ZrTa2Ir2Ga2 in R-3m, no. 166; DFT (r2SCAN); single-crystal elastic constant C11 311 GPa; single-crystal elastic constant C12 140 GPa; single-crystal elastic constant C13 99.5 GPa; single-crystal elastic constant C33 213 GPa; single-crystal elastic constant C44 76.4 GPa; single-crystal elastic constant C14 -18.4 GPa
La6As2P3Te in C2/m, no. 12; r²SCAN+rVV10; single-crystal elastic constant C44 71.2 GPa; single-crystal elastic constant C55 37.4 GPa; single-crystal elastic constant C66 33.0 GPa; single-crystal elastic constant C15 17.6 GPa; single-crystal elastic constant C25 -9.5 GPa; single-crystal elastic constant C35 -8.1 GPa